First-principles data

With r2SCAN, we obtain for a (10-10) slab of yttrium aluminum silicide (YAl2Si2) (space group P-3m1, No. 164) (Y termination above AlSi) an electron work function of 2.74 eV.

Calculations on a (110) slab of vanadium manganese arsenide (VMnAs) (space group P4/nmm, No. 129) (V termination above MnAs) with r2SCAN yield an electron work function of 3.99 eV.

Calculations on a (10-10) slab of yttrium ruthenium silicide (YRu3Si2) (space group P6/mmm, No. 191) (YRu termination above Si) with r2SCAN yield an electron work function of 3.63 eV.

With r2SCAN, we obtain for a (010) slab of intermetallic CrCo5 (space group Cm, No. 8) (7.4 Å film) (remark: doubtful: the cells may be in different spin or electronic states, so their differences needn't come from the stated change) an electron work function of 4.22 eV.

With r2SCAN, we obtain for a (001) slab of intermetallic TiAu2 (space group I4/mmm, No. 139) (Au termination above Ti) an electron work function of 5.02 eV.

Calculations on a (01-15) slab of intermetallic Ni3Ir2 (space group R-3m, No. 166) with r2SCAN yield an electron work function of 5.17 eV.

Calculations on a (10-11) slab of TiP-type ZrP (Zr termination above P) with r2SCAN yield an electron work function of 3.09 eV.

With r2SCAN+rVV10, we obtain for a (110) slab of L21 MgNi2Sb (4.3 Å film) an electron work function of 3.77 eV.